Calculated properties

Cs2TlTaO4 [Imm2] was studied in HSE06, where its computed band gap equals 4.77 eV. rhombohedral CdIn2SiO6 [#146] was studied in evGW0@r²SCAN, where its computed band gap equals 2.90 eV. Within r²SCAN+rVV10, orthorhombic RbKAuSb [#59] is found to have a computed band gap of 1.25 eV. Within HSE06, trigonal CaPtTeO6 [#149] is found to have a computed band gap of 4.09 eV. A random alloy of CuAlTe1.5S0.5 [I-42d] was studied in HSE06, where its computed band gap equals 2.03 eV. Within DD-r²SCANH with spin-orbit coupling, hexagonal CaGeSeO6 [#188] is found to have a computed band gap of 6.33 eV. CrO [Cccm] was studied in HSE06, where its computed band gap equals 2.84 eV. A random alloy of Cu3Sb0.75As0.25S4 [I-42m] was studied in HSE06 (remark: The semilocal gap was 0.08 eV narrower at other k-points than at the end members' valleys, so the gap is too wide by about that), where its computed band gap equals 0.50 eV. Within HSE06, tetragonal ordered CoNiAs0.25P0.75 [#107] is found to have a computed band gap of 0.00 eV. Cs2RbAuF6 [Fm-3m] was studied in HSE06, where its computed band gap equals 3.11 eV. Within r²SCAN+rVV10, a sheet of monoclinic ordered Sn0.5Ge0.5In2Te4 [#12] (layer count 1) (remark: doubtful: the cells may differ in a second way, such as a distortion that only some of them made, so their differences needn't come from the stated change) is found to have a computed band gap of 0.00 eV. Within HSE06, rhombohedral Sr3Fe2O6 [#167] is found to have a computed band gap of 2.54 eV.